Simulation summary

## hexagonal Li2S (space group P6_3/mmc)
PBEsol results
Voigt–Reuss–Hill shear modulus: 24.93 GPa
VRH-averaged elastic modulus E: 62.09 GPa
energy relative to the Fm-3m phase: 177.2 meV per atom
Poisson's ratio (Voigt–Reuss–Hill average): 0.245
longitudinal sound velocity v_l (polycrystalline): 6.669 km/s

## rhombohedral Ga2ZnCuZr4 (space group R-3m)
PET-OMat-S (machine-learned potential) results
Voigt–Reuss–Hill shear modulus: 16.58 GPa
VRH-averaged elastic modulus E: 47.33 GPa
elastic constant C11: 161.2 GPa
elastic constant C12: 91.58 GPa
elastic constant C13: 72.97 GPa
elastic constant C33: 179.8 GPa

## PtRh2Ga (space group Cmmm)
PET-MAD-S 1.6 (machine-learned potential) results
Voigt–Reuss–Hill shear modulus: 97.67 GPa
VRH-averaged elastic modulus E: 256.6 GPa
Poisson's ratio (Voigt–Reuss–Hill average): 0.313
longitudinal sound velocity v_l (polycrystalline): 5.092 km/s
transverse elastic wave velocity in the polycrystal: 2.655 km/s
elastic Debye temperature θ_D: 366.1 K

## monoclinic Al2In2PSb3 (space group Cm)
PET-MAD-S 1.6 (machine-learned potential) results
Voigt–Reuss–Hill shear modulus: 25.08 GPa
VRH-averaged elastic modulus E: 64.61 GPa
Poisson's ratio (Voigt–Reuss–Hill average): 0.288
estimated Vickers hardness (empirical correlation): 3.787 GPa
longitudinal sound velocity v_l (polycrystalline): 4.209 km/s
transverse elastic wave velocity in the polycrystal: 2.296 km/s

## rhombohedral Ti2BTe (space group R-3m)
PET-OMat-S (machine-learned potential) results
Voigt–Reuss–Hill shear modulus: 73.25 GPa
VRH-averaged elastic modulus E: 182.0 GPa
elastic constant C11: 211.2 GPa
elastic constant C12: 71.08 GPa
elastic constant C13: 72.32 GPa
elastic constant C33: 205.9 GPa

## cubic Au3Co (space group Pm-3m)
PET-OMat-S (machine-learned potential) results
remark: not the ground state
Voigt–Reuss–Hill shear modulus: 20.49 GPa
VRH-averaged elastic modulus E: 58.48 GPa
elastic constant C11: 147.7 GPa
elastic constant C12: 125.8 GPa
elastic constant C44: 31.12 GPa
Poisson's ratio (Voigt–Reuss–Hill average): 0.427

## AuAg3In2 (space group Pm)
SevenNet-l3i5 (machine-learned potential) results
Voigt–Reuss–Hill shear modulus: 6.09 GPa
VRH-averaged elastic modulus E: 17.75 GPa
Poisson's ratio (Voigt–Reuss–Hill average): 0.457
longitudinal sound velocity v_l (polycrystalline): 2.730 km/s
transverse elastic wave velocity in the polycrystal: 0.766 km/s
elastic Debye temperature θ_D: 95.82 K

## tetragonal HgCd4Se5 (space group I-4)
PBEsol results
Voigt–Reuss–Hill shear modulus: 15.21 GPa
VRH-averaged elastic modulus E: 41.58 GPa
elastic constant C11: 68.25 GPa
elastic constant C12: 41.23 GPa
elastic constant C13: 46.14 GPa

## orthorhombic AlPt2La2 (space group Immm)
MACE-MPA-0 (machine-learned potential) results
Voigt–Reuss–Hill shear modulus: 26.56 GPa
VRH-averaged elastic modulus E: 72.50 GPa
Poisson's ratio (Voigt–Reuss–Hill average): 0.365
longitudinal sound velocity v_l (polycrystalline): 3.554 km/s
transverse elastic wave velocity in the polycrystal: 1.640 km/s
elastic Debye temperature θ_D: 192.4 K

## monoclinic ZrBi3CuNa2S8 (space group C2/m)
PET-OMat-S (machine-learned potential) results
Voigt–Reuss–Hill shear modulus: 20.39 GPa
VRH-averaged elastic modulus E: 51.40 GPa
Poisson's ratio (Voigt–Reuss–Hill average): 0.261
longitudinal sound velocity v_l (polycrystalline): 3.554 km/s
transverse elastic wave velocity in the polycrystal: 2.022 km/s
elastic Debye temperature θ_D: 231.8 K

## CaZn5O6 (space group P31m)
PET-MAD-S 1.6+D3(BJ) (machine-learned potential) results
Voigt–Reuss–Hill shear modulus: 32.75 GPa
VRH-averaged elastic modulus E: 90.88 GPa
elastic constant C11: 183.1 GPa
elastic constant C12: 122.3 GPa
elastic constant C13: 106.8 GPa
elastic constant C33: 174.5 GPa

## trigonal BiIrLaO6 (space group P-31c)
SevenNet-l3i5 (machine-learned potential) results
Voigt–Reuss–Hill shear modulus: 33.29 GPa
VRH-averaged elastic modulus E: 89.42 GPa
elastic constant C11: 136.5 GPa
elastic constant C12: 54.94 GPa
elastic constant C13: 88.99 GPa
elastic constant C33: 120.9 GPa

## tetragonal Al2CoIr2HfTi2 (space group P-4m2)
MACE-MPA-0 (machine-learned potential) results
Voigt–Reuss–Hill shear modulus: 41.34 GPa
VRH-averaged elastic modulus E: 114.5 GPa
elastic constant C11: 235.9 GPa
elastic constant C12: 147.6 GPa
elastic constant C13: 161.7 GPa
elastic constant C33: 156.9 GPa

## monoclinic Al3Pd7 (space group C2/m)
SevenNet-l3i5 (machine-learned potential) results
Voigt–Reuss–Hill shear modulus: 45.04 GPa
VRH-averaged elastic modulus E: 123.2 GPa
Poisson's ratio (Voigt–Reuss–Hill average): 0.367
longitudinal sound velocity v_l (polycrystalline): 4.835 km/s
transverse elastic wave velocity in the polycrystal: 2.213 km/s
elastic Debye temperature θ_D: 301.6 K

## orthorhombic CdMg3RbP3 (space group Pmm2), lattice fixed to that of CsMg3CdP3
r2SCAN results
Voigt–Reuss–Hill shear modulus: 12.93 GPa
VRH-averaged elastic modulus E: 33.51 GPa
Poisson's ratio (Voigt–Reuss–Hill average): 0.296
longitudinal sound velocity v_l (polycrystalline): 3.875 km/s
transverse elastic wave velocity in the polycrystal: 2.085 km/s

## tetragonal In2CuAuTe4 (space group I-42m)
PBEsol results
Voigt–Reuss–Hill shear modulus: 17.89 GPa
VRH-averaged elastic modulus E: 48.01 GPa
elastic constant C11: 65.07 GPa
elastic constant C12: 43.66 GPa
elastic constant C13: 43.31 GPa
elastic constant C33: 65.33 GPa

## Cs2NaAsBrCl5 (space group I4mm)
MACE-MPA-0 (machine-learned potential) results
Voigt–Reuss–Hill shear modulus: 10.13 GPa
VRH-averaged elastic modulus E: 25.26 GPa
highest phonon frequency at q = 0 for the cell used in the calculation: 240.5 cm^-1
enthalpy of mixing ΔH_mix from the Fm-3m end members Cs2NaAsBr6 and Cs2NaAsCl6: 2.578 meV per atom
Poisson's ratio (Voigt–Reuss–Hill average): 0.246
longitudinal sound velocity v_l (polycrystalline): 3.031 km/s

## ZrNbVN3 (space group Cm)
PET-OMAD-S (machine-learned potential) results
Voigt–Reuss–Hill shear modulus: 174.8 GPa
VRH-averaged elastic modulus E: 432.6 GPa
Poisson's ratio (Voigt–Reuss–Hill average): 0.237
longitudinal sound velocity v_l (polycrystalline): 8.300 km/s
transverse elastic wave velocity in the polycrystal: 4.871 km/s
elastic Debye temperature θ_D: 736.4 K

## tetragonal MnCu4Te4 (space group I-42m)
PET-OMat-S (machine-learned potential) results
Voigt–Reuss–Hill shear modulus: 16.05 GPa
VRH-averaged elastic modulus E: 43.62 GPa
elastic constant C11: 64.52 GPa
elastic constant C12: 43.48 GPa
elastic constant C13: 43.94 GPa
elastic constant C33: 71.58 GPa

## SrIn2SnO6 (space group R-3)
PBEsol results
Voigt–Reuss–Hill shear modulus: 48.59 GPa
VRH-averaged elastic modulus E: 124.2 GPa
elastic constant C11: 225.7 GPa
elastic constant C12: 84.98 GPa
elastic constant C13: 40.49 GPa

## cubic ScYF6 (space group Fm-3m)
LDA results
Voigt–Reuss–Hill shear modulus: 37.08 GPa
VRH-averaged elastic modulus E: 98.39 GPa
elastic constant C11: 252.2 GPa
elastic constant C12: 15.91 GPa
elastic constant C44: 12.47 GPa

## hexagonal Ti5Sc (space group P-62m)
PET-OMAD-S (machine-learned potential) results
Voigt–Reuss–Hill shear modulus: 40.52 GPa
VRH-averaged elastic modulus E: 105.7 GPa
elastic constant C11: 138.6 GPa
elastic constant C12: 63.24 GPa
elastic constant C13: 57.92 GPa
elastic constant C33: 177.6 GPa

## orthorhombic CuScSrTe3 (space group Cmcm)
PBEsol results
Voigt–Reuss–Hill shear modulus: 21.62 GPa
VRH-averaged elastic modulus E: 55.95 GPa
Poisson's ratio (Voigt–Reuss–Hill average): 0.294
longitudinal sound velocity v_l (polycrystalline): 3.518 km/s
transverse elastic wave velocity in the polycrystal: 1.900 km/s
elastic Debye temperature θ_D: 211.1 K

## tetragonal Zn4FeHf5 (space group P4/mmm)
PBEsol results
Voigt–Reuss–Hill shear modulus: 51.19 GPa
VRH-averaged elastic modulus E: 136.2 GPa
elastic constant C11: 184.9 GPa
elastic constant C12: 108.5 GPa
elastic constant C13: 113.5 GPa
elastic constant C33: 161.2 GPa